First-principles data

orthorhombic Ga$_2$Zn$_5$ [Ibam] by DFT (r2SCAN) -> (ρλ)_max (worst transport axis) 11.9 ×10⁻¹⁶ Ω m²
Sr2PdAu4Ge3 [P-4m2] by DFT (r2SCAN) -> (ρλ)_max (worst transport axis) 30.0 ×10⁻¹⁶ Ω m²
tetragonal AgIn$_8$Y$_2$ [P4/mmm] by DFT (r2SCAN) -> (ρλ)_max (worst transport axis) 23.5 ×10⁻¹⁶ Ω m²
rhombohedral AgAuCa$_4$Pd$_2$ [R$\bar{3}$m] by DFT (r2SCAN) -> (ρλ)_max (worst transport axis) 13.7 ×10⁻¹⁶ Ω m²
tetragonal GeLaOZn [P4/nmm] by DFT (r2SCAN) -> (ρλ)_max (worst transport axis) 179 ×10⁻¹⁶ Ω m²
tetragonal Au$_4$Ba$_2$Bi$_3$Sn [P$\bar{4}$m2] by r2SCAN+rVV10 -> (ρλ)_max (worst transport axis) 55.6 ×10⁻¹⁶ Ω m²
hexagonal As$_7$Er$_2$Ni$_{12}$ [P$\bar{6}$] by DFT (r2SCAN) -> (ρλ)_max (worst transport axis) 51.2 ×10⁻¹⁶ Ω m²
rhombohedral Al$_2$Ba$_3$Pd$_7$ [R$\bar{3}$m] by DFT (r2SCAN) -> (ρλ)_max (worst transport axis) 33.0 ×10⁻¹⁶ Ω m²